{"formula": "HfPd2Si2", "sg": "I4/mmm", "xc": "GGA-PBEsol", "volume of the conventional unit cell [Å³]": 153.8, "number of formula units Z": 2, "volume per atom [Å³]": 15.38}
{"formula": "tetragonal EuNiN", "sg": "#131", "xc": "r²SCAN", "unit cell volume (Z = 2) [Å³]": 93.30}